lead(IV) sulfide (No. 58) | MACE-MPA-0 (machine-learned potential) | conventional cell volume (Z = 2) 171.3 Å³